First-principles data

Formula, Symmetry, Theory, Remark, Result
Sn2C9Si5, No. 160, PET-OMat-S (machine-learned potential), -, volume of the conventional unit cell (hexagonal axes) 557.4 Å³; number of formula units Z 3
In4Al2AsBi5, No. 156, r2SCAN meta-GGA, -, volume of the conventional unit cell (12 atoms) 416.4 Å³
LaO2, No. 38, PET-OMat-S (machine-learned potential), -, volume of the conventional unit cell (12 atoms) 188.8 Å³
Tl2MgSiTe4, No. 121, r2SCAN meta-GGA, -, volume of the conventional unit cell 518.9 Å³; number of formula units Z 2
Ge2Sc2Te5, No. 8, DFT-LDA, -, volume of the conventional unit cell 494.8 Å³; number of formula units Z 2
In2PAs, Pmn21, PET-OMAD-S (machine-learned potential), -, volume of the conventional unit cell 214.2 Å³; number of formula units Z 2
Li4Eu3Sb4, No. 71, r²SCAN+rVV10, -, volume of the conventional unit cell (Z = 2) 534.2 Å³
NaTl-type LiCd, -, DFT (PBEsol), -, volume of the conventional unit cell 289.1 Å³; number of atoms in the cell 16
cubic perovskite CsCdBr3, -, r2SCAN meta-GGA, -, volume of the conventional unit cell (5 atoms) 170.5 Å³
W2O2I7Br, No. 1, r²SCAN+rVV10, -, volume of the conventional unit cell 364.8 Å³; number of atoms in the cell 12
Ag2ZnF4, No. 82, DFT (PBEsol), -, volume of the conventional unit cell 284.7 Å³; number of formula units Z 2
Pt3Si, No. 221, HISS, -, volume of the conventional unit cell (Z = 1) 57.33 Å³
CoAuSn8, No. 21, DFT (PBEsol), -, volume of the conventional unit cell (20 atoms) 462.1 Å³; volume per atom 23.11 Å³
Li4SeS4, No. 12, HSEsol, -, volume of the conventional unit cell (36 atoms) 812.5 Å³
W2S3Se, No. 11, GFN1-xTB (tight binding), -, volume of the conventional unit cell 210.0 Å³; number of atoms in the cell 12
VPd15B8, Cm, r2SCAN meta-GGA, -, volume of the conventional unit cell (48 atoms) 611.0 Å³
Ge5HfN8, No. 166, r2SCAN meta-GGA, -, "volume of the conventional unit cell (hexagonal axes, 42 atoms) 443.8 Å³"
Ni5AsTe2, No. 139, r²SCAN+D3(BJ), -, volume of the conventional unit cell 255.1 Å³; number of formula units Z 2
InGa3AsBiSb2, No. 42, PET-OMAD-S (machine-learned potential), -, volume of the conventional unit cell 1865 Å³; number of formula units Z 8; volume per atom 29.14 Å³
ScNbO4, No. 119, DFT (PBEsol), -, volume of the conventional unit cell 156.5 Å³; number of formula units Z 2; volume per atom 13.04 Å³
InAl2Ga2Sb5, No. 1, PET-OMat-S (machine-learned potential), -, volume of the conventional unit cell 626.3 Å³; number of formula units Z 2; volume per atom 31.32 Å³
Li4B2O5, No. 15, DFT (PBE), -, volume of the conventional unit cell 401.9 Å³; number of atoms in the cell 44
Au2InSb, Pm, PET-OMat-S (machine-learned potential), doubtful: it relaxed to a cell whose proportions differ from the given one's by over 8%, volume of the conventional unit cell (4 atoms) 91.20 Å³
hcp Y, No. 194, DFT (PBEsol), -, volume of the conventional unit cell 62.35 Å³; number of atoms in the cell 2; volume per atom 31.18 Å³
ZnGePAs, No. 24, HSE06 hybrid DFT, -, volume of the conventional unit cell (16 atoms) 341.6 Å³
CuGaBPO6, No. 9, HSE06 hybrid DFT, -, volume of the conventional unit cell 599.6 Å³; number of atoms in the cell 40
Mg2NF, R-3m, DFT (PBEsol), -, "volume of the conventional unit cell (hexagonal axes, Z = 3) 132.6 Å³"
β-cristobalite SiO2, No. 122, DFT (PBEsol), -, volume of the conventional unit cell (Z = 4) 184.0 Å³
BaPdO3, No. 186, optB88-vdW, -, volume of the conventional unit cell 151.0 Å³; number of atoms in the cell 10
Co17Ge7O32, No. 215, HSE06 hybrid DFT, -, volume of the conventional unit cell 575.1 Å³; number of atoms in the cell 56; volume per atom 10.27 Å³
Cd5S2Se2Te, No. 160, DFT (PBEsol), -, volume of the conventional unit cell (hexagonal axes) 834.6 Å³; number of formula units Z 3
Cu2ScAlS3Se, No. 1, r2SCAN meta-GGA, -, volume of the conventional unit cell 162.5 Å³; number of atoms in the cell 8